Cl4 Cs1 K2 Tl1 in P2/m by r²SCAN+rVV10 => nearest-neighbour K–Cl distance 3.08 angstrom, nearest-neighbour Tl–Cl distance 3.26 angstrom, nearest-neighbour Cs–Cl distance 3.35 angstrom
Au1 In1 S2 in I4̄2m by r²SCAN+rVV10 => nearest-neighbour Au–S distance 2.31 angstrom, nearest-neighbour In–S distance 2.53 angstrom
Al4 Ga1 Pt3 Sr2 in P4̄m2 by DFT (r2SCAN) => nearest-neighbour Pt–Al distance 2.55 angstrom, nearest-neighbour Ga–Al distance 2.58 angstrom, nearest-neighbour Sr–Al distance 3.30 angstrom
K2Ge4O7 in P-3m1 by DFT (r2SCAN) => nearest-neighbour Ge–O distance 1.73 angstrom, nearest-neighbour K–O distance 2.85 angstrom
Ir2 Y3 in R3̄ by DFT (r2SCAN) => nearest-neighbour Y–Ir distance 2.81 angstrom
Ag1 O7 Sb1 Se2 in Cmcm by r²SCAN+rVV10 => nearest-neighbour Se–O distance 1.66 angstrom, nearest-neighbour Sb–O distance 1.93 angstrom, nearest-neighbour Ag–O distance 2.44 angstrom
TiZn2Ga in P4/mmm by DFT (r2SCAN) => nearest-neighbour Ti–Ga distance 2.71 angstrom, nearest-neighbour Zn–Zn distance 2.71 angstrom
Ce1 Cr1 O6 Ti1 in P4₂nm by r²SCAN+U => nearest-neighbour Cr–O distance 1.89 angstrom, nearest-neighbour Ti–O distance 1.94 angstrom, nearest-neighbour Ce–O distance 2.16 angstrom
Sr3Pd3Sb in Cmcm by DFT (r2SCAN) => nearest-neighbour Pd–Pd distance 2.74 angstrom, nearest-neighbour Pd–Sb distance 2.76 angstrom, nearest-neighbour Sr–Pd distance 3.16 angstrom
Hf6AlSn2 in P-62m by DFT (r2SCAN) => nearest-neighbour Hf–Al distance 2.69 angstrom, nearest-neighbour Hf–Sn distance 2.93 angstrom
Bi1 S1 Sc2 in R3̄m by DFT (r2SCAN) => nearest-neighbour Sc–S distance 2.65 angstrom, nearest-neighbour Sc–Bi distance 2.96 angstrom
F12 Fr2 Ra1 Zn3 in R3̄m by DFT (r2SCAN) => nearest-neighbour Zn–F distance 1.88 angstrom, nearest-neighbour Ra–F distance 2.74 angstrom, nearest-neighbour Fr–F distance 2.96 angstrom
B2 La5 N4 O2 in C2/m by DFT (r2SCAN) => nearest-neighbour B–N distance 1.49 angstrom, nearest-neighbour La–N distance 2.46 angstrom, nearest-neighbour La–O distance 2.56 angstrom
Al2 Ir1 La1 in Cmcm by DFT (r2SCAN) => nearest-neighbour Ir–Al distance 2.56 angstrom, nearest-neighbour La–Ir distance 2.92 angstrom
CaVB4 in P6/mmm by DFT (r2SCAN) => nearest-neighbour B–B distance 1.76 angstrom, nearest-neighbour V–B distance 2.32 angstrom, nearest-neighbour Ca–B distance 2.73 angstrom
F8 Hg1 Li2 Rh1 in Cmmm by DFT (r2SCAN) => nearest-neighbour Rh–F distance 1.89 angstrom, nearest-neighbour Li–F distance 1.95 angstrom, nearest-neighbour Hg–F distance 2.08 angstrom
Ag1 Sb1 Sr2 in Fm3̄m by r²SCAN+rVV10 => nearest-neighbour Sr–Ag distance 3.41 angstrom, nearest-neighbour Sr–Sb distance 3.41 angstrom
Al7 Co1 Cu2 in P4/mnc by DFT (r2SCAN) => nearest-neighbour Co–Al distance 2.43 angstrom, nearest-neighbour Cu–Al distance 2.51 angstrom
Au3 Zn6 Zr1 in P2₁/m by DFT (r2SCAN) => nearest-neighbour Au–Zn distance 2.54 angstrom, nearest-neighbour Zn–Zn distance 2.58 angstrom, nearest-neighbour Zr–Au distance 2.83 angstrom
Au1 Ga2 Se4 in P4̄2m by r²SCAN+rVV10 => nearest-neighbour Ga–Se distance 2.41 angstrom, nearest-neighbour Au–Se distance 2.56 angstrom
Mg1 Ru3 Sc4 in P4/mmm by DFT (r2SCAN) => nearest-neighbour Sc–Ru distance 2.69 angstrom, nearest-neighbour Mg–Mg distance 3.23 angstrom
Er3NiGaS7 in P63 by DFT (r2SCAN) => nearest-neighbour Ga–S distance 2.24 angstrom, nearest-neighbour Ni–S distance 2.42 angstrom, nearest-neighbour Er–S distance 2.72 angstrom
wurtzite AlP by DFT (r2SCAN) => nearest-neighbour Al–P distance 2.37 angstrom
Cs2RbPuO5 in Immm by r²SCAN+U => nearest-neighbour Pu–O distance 1.93 angstrom, nearest-neighbour Cs–O distance 3.03 angstrom, nearest-neighbour Rb–O distance 3.18 angstrom